## Ta3VO10 (space group Pmm2)
DFT-PBE results
unit-cell volume: 173.6 Å³
number of atoms in the cell: 14

## Hf1 S8 Sn2 Ti1 (space group C2/m, monoclinic)
PET-MAD-S 1.6 (machine-learned potential) results
cell volume: 544.3 Å³
number of formula units Z: 2

## Al2 Ga1 Ir5 Zn2 (space group P4/mmm, tetragonal)
DFT-PBEsol results
volume of the conventional unit cell (10 atoms): 134.2 Å³

## Co1 Pt5 (space group P6̄2m, hexagonal)
PET-OMat-S (machine-learned potential) results
unit-cell volume (6 atoms): 90.52 Å³

## Al3 Ir2 Sc1 (space group P6/mmm, hexagonal)
DFT (LDA) results
unit cell volume: 94.34 Å³
number of atoms in the cell: 6
volume per atom: 15.72 Å³

## Pb6 S1 Se5 (space group C2/m, monoclinic)
PET-OMAD-S (machine-learned potential) results
volume of the unit cell: 671.5 Å³
number of atoms in the cell: 24

## bcc molybdenum
DFT-HSE06 results
conventional cell volume: 30.82 Å³
number of atoms in the cell: 2

## S1 Se1 Ta4 (space group P4mm, tetragonal)
r²SCAN+D4 results
cell volume (6 atoms): 108.5 Å³
volume per atom: 18.08 Å³